First-principles data

[r2SCAN+rVV10] K2Cd2W2Te4Br3Cl3 in P3: unit cell volume (32 atoms) = 923.2 Å³
[MACE-MPA-0+D3(BJ) (machine-learned potential)] lanthanum titanium trioxide (LaTiO3) in P-3m1, #164: unit cell volume = 129.5 Å³, number of formula units Z = 2
[PET-MAD-S 1.6 (machine-learned potential)] Sc3PbC in Pm-3m, #221: volume of the conventional unit cell (5 atoms) = 94.03 Å³
[PBEsol+U] Sc3ZnO in P6_3/m, #176: conventional cell volume (Z = 2) = 164.5 Å³, volume per atom = 16.45 Å³
[SCAN] aluminum antimonide (AlSb): volume of the conventional unit cell (8 atoms) = 235.2 Å³
[GGA-PBEsol] Re2GaC in P6_3/mmc, #194: unit cell volume = 98.38 Å³, number of atoms in the cell = 8
[r2SCAN+rVV10] Ag16ZnGa8Al7Te32 in I-4, #82: cell volume = 3864 Å³, number of atoms in the cell = 128
[r²SCAN] Nb5VRu4 in P4/mmm, #123: unit cell volume (10 atoms) = 157.4 Å³, volume per atom = 15.74 Å³
[BEEF-vdW] selenium (Se) in Cmme, #67: unit cell volume (8 atoms) = 287.4 Å³
[SevenNet-l3i5 (machine-learned potential)] cubic potassium hexafluorogermanate: unit-cell volume = 587.4 Å³, number of formula units Z = 4
[rigid-ion Morse (force field)] rock-salt BaO in Fm-3m: cell volume (8 atoms) = 166.5 Å³
[optB88-vdW] titanium monotelluride (TiTe) in P-6m2, #187: cell volume = 42.99 Å³, number of formula units Z = 1, volume per atom = 21.49 Å³